Simulation summary

r2SCAN run on Ca2Zn (space group I4/mmm) finished: density of states at the Fermi level = 0.82 per eV per atom
r2SCAN run on Ca2PbZrO6 (space group R3) finished: conduction-band effective mass = 0.76 mₑ